Computed values

Q: What does PBEsol give for CaSn [Cmcm]?
A: The total magnetic moment is 0.00 μB/formula unit.

Q: What does r2SCAN give for Ba3Nb8H2O11 [I4/mmm]?
A: The total magnetic moment is 0.00 μB per formula unit.

Q: What does r2SCAN+U give for Tl2VF6 [C2/m]?
A: The net magnetic moment is 1.00 μB per formula unit.

Q: What does r2SCAN+U give for SrMo2O4 [I41/amd]?
A: The total magnetic moment per formula unit is 0.00 μB.

Q: What does mTASK give for FeZn [Pm-3m] (remark: another spin order may be lower)?
A: The total magnetic moment is 2.93 μB per formula unit.

Q: What does PBEsol give for Co2OTe [P3m1] (remark: another spin order may be lower)?
A: The magnetic moment per formula unit is 2.61 μB.

Task: estimate the LDA result for SnV2S5Te [P3m1] (remark: another spin order may be lower).
Answer: total magnetic moment 1.16 μB per formula unit

Q: What does r2SCAN+rVV10 give for Sr2OF2 [P42/mcm]?
A: The net magnetic moment is 0.00 μB per formula unit.

Task: estimate the r2SCAN result for Na3MnSnP3 [P-4m2].
Answer: net moment 0.00 μB/formula unit

Task: estimate the r2SCAN+rVV10 result for BaSb2F12 [P-1].
Answer: magnetic moment per formula unit 0.00 μB

Q: What does r2SCAN give for AuCu3-type UPb3 (remark: not the ground state; doubtful: the cell isn't fully relaxed)?
A: The net moment is 2.81 μB/formula unit.

Q: What does r2SCAN give for tulameenite (FePt2Cu)?
A: The net magnetisation per formula unit is 0.00 μ_B.

Task: estimate the r2SCAN result for SrCu(SO4)2 [P-1].
Answer: total spin moment per formula unit 0.00 μB

Task: estimate the r2SCAN result for Fr2NbF6 [C2/m].
Answer: net magnetic moment 1.00 μB per formula unit

Q: What does PBE give for Cr3FeCo3B7 [Cmcm] (remark: another spin order may be lower)?
A: The magnetic moment is 2.5 μB per formula unit.

Q: What does r2SCAN give for MnTe2S6 [C2/m] (remark: other calculations of this phase find no net moment)?
A: The magnetic moment per formula unit is 3.00 μB.

Q: What does WC give for RuFe [Pm-3m] (remark: other calculations of this phase find no net moment)?
A: The total magnetic moment is 2.83 μB per formula unit.

Task: estimate the r2SCAN result for PbF3 [P1].
Answer: net magnetisation per formula unit 0.00 μ_B

Task: estimate the r2SCAN+rVV10 result for Na2LiTlP2O7 [C2221].
Answer: magnetic moment 0.00 μB/formula unit

Q: What does r2SCAN give for Ba2MnPd3As4 [P-4m2]?
A: The total magnetic moment is 0.00 μB/formula unit.

Q: What does r2SCAN+U give for FrTlNiF6 [Imma]?
A: The total magnetic moment is 0.00 μB per formula unit.

Task: estimate the PBE+U result for Li4NbCo3O8 [R-3m] (remark: another spin order may be lower).
Answer: magnetic moment 10.00 μB/formula unit

Task: estimate the r2SCAN result for Na2In2Bi2Sb5As [P21/m].
Answer: total spin moment 0.00 μB per formula unit

Task: estimate the r2SCAN+U result for Ce2Br5Cl [Pm].
Answer: total magnetic moment 2.0 μB/formula unit

Task: estimate the HSEsol result for Al2BAs3 [Cmc21].
Answer: net magnetic moment 0.00 μB per formula unit

Q: What does r2SCAN give for MgTe [Fm-3m]?
A: The magnetic moment is 0.00 μB per formula unit.

Q: What does PBEsol give for MgAuCd [I4mm]?
A: The magnetic moment is 0.00 μB/formula unit.

Q: What does r2SCAN+rVV10 give for YSb [F-43m]?
A: The total magnetic moment is 0.00 μB per formula unit.

Task: estimate the r2SCAN result for Ba2CoO3 [C2/c].
Answer: total magnetic moment 0.00 μB/formula unit

Q: What does r2SCAN give for TaCrAlC [P-6m2] (remark: another spin order may be lower)?
A: The net moment per formula unit is 1.87 μB.

Q: What does r2SCAN give for BaFe2Ga5 [Immm] (remark: another spin order may be lower)?
A: The magnetic moment is 4.50 μB per formula unit.

Task: estimate the r2SCAN+rVV10 result for PbTbCuSe3 [Pnma] (remark: 4f moments left out).
Answer: total magnetic moment 0.00 μB per formula unit